{"formula": "Mg4Sr3Si4", "sg": "Immm", "case": "Fe at an interstitial site", "xc": "r2SCAN", "binding energy of a single interstitial Fe atom [eV]": -2.38, "relaxation volume of one Fe interstitial [Å3]": 12.3, "M_tot(host cell + one Fe atom) − M_tot(host cell) [μ_B]": 2.7}